Calculated properties

When Sn on Ga's site next to a vacancy of In in InGaZnO4 [P2/m] (an ordered alloy) is calculated with HSE06 (remark: Sn_Ga–v_In(-1) can rearrange into a lower defect; Sn_Ga–v_In(-2) can rearrange into a lower defect; Sn_Ga–v_In can rearrange into a lower defect), the (−/2−) thermodynamic transition level above the valence band edge is 1.20 eV and the (−/2−) thermodynamic transition level below the conduction band edge is 1.79 eV.
When hydrogen at an interstitial site (H_i) in monoclinic HfMo2O8 [C2/c] is calculated with r²SCAN with HSE06 band edges, the (+/0) thermodynamic transition level above the valence band edge is 3.29 eV and the (+/0) thermodynamic transition level below the conduction band edge is 1.08 eV.